First-principles data

r²SCAN+rVV10 predicts that rhombohedral Ga11Cd3Ag3Te20 (space group #146) has a formation energy per atom of -0.36 eV per atom.
HSE06 predicts that orthorhombic Sn8As6SeS (space group #71) (remark: doubtful: it includes the strain energy of another functional's geometry) has a formation energy per atom of -0.09 eV per atom.
r2SCAN gives orthorhombic Rh5NbTi2 (space group #55) a formation energy per atom of -0.70 eV per atom.
r2SCAN predicts that tetragonal Pa2GeS (space group #123) has a formation energy per atom of -1.14 eV per atom.
PBEsol predicts that HgO (space group P63mc) has a formation energy per atom of -0.26 eV per atom. Experimentally, HgO (red, orthorhombic, Pnma) has a formation enthalpy of -91 kJ/mol.
r2SCAN gives orthorhombic MgBaF4 (space group #36) a formation energy per atom of -4.04 eV per atom.
r²SCAN+D4 gives hexagonal Ge2Sb2Te5 (space group P-3m1) a formation energy per atom of -0.07 eV per atom. Measurements on it find a formation enthalpy of -0.1107 eV/atom (layered tetradymite-like, 298 K, silver-saturated, extrapolated from 455-505 K, EMF of galvanic cells).
r2SCAN gives monoclinic Cu3SbS2 (space group #12) a formation energy per atom of -0.14 eV per atom.